First-principles data

## InVO4 (Cmcm), interstitial In
r2SCAN with HSE06 band edges results
zero phonon line (hole capture at charge +2): 2.47 eV
relaxation energy (hole capture at charge +2): 0.95 eV
mean phonon energy (hole capture at charge +2): 69 meV
lower bound on the Huang Rhys factor (hole capture at charge +2): 13.8
classical barrier to nonradiative capture (hole capture at charge +2): 0.60 eV
emission peak if radiative (hole capture at charge +2): 1.51 eV

## 4H-SiC (P63mc), interstitial Ru
HSE06 results
zero phonon line (hole capture at charge +1): 2.13 eV
relaxation energy (hole capture at charge +1): 0.33 eV
mean phonon energy (hole capture at charge +1): 94 meV
lower bound on the Huang Rhys factor (hole capture at charge +1): 3.5
classical barrier to nonradiative capture (hole capture at charge +1): 2.42 eV
emission peak if radiative (hole capture at charge +1): 1.80 eV

## LaMg2NbN4 (Pmn21), C on the N site (C_N), Wyckoff position 2a (0, 0.14, 0.53)
r2SCAN with HSE06 band edges results
zero phonon line (electron capture at charge 0): 2.02 eV
relaxation energy (electron capture at charge 0): 0.44 eV
mean phonon energy (electron capture at charge 0): 67 meV
lower bound on the Huang Rhys factor (electron capture at charge 0): 6.6
emission peak if radiative (electron capture at charge 0): 1.58 eV

## Ca3Al2O6 (I4/mmm), O monovacancy (V_O), 8g site at (0, 0.5, 0.08)
r2SCAN with HSE06 band edges results
zero phonon line (hole capture at charge +1): 2.84 eV
mean phonon energy (hole capture at charge +1): 62 meV